First-principles data

Au2CuLa8 in #12 | DFT-r2SCAN | elastic stiffness constant C44 23.5 GPa | elastic stiffness constant C55 13.6 GPa | elastic stiffness constant C66 19.7 GPa | elastic stiffness constant C15 -1.5 GPa | elastic stiffness constant C25 -1.2 GPa | elastic stiffness constant C35 -4.9 GPa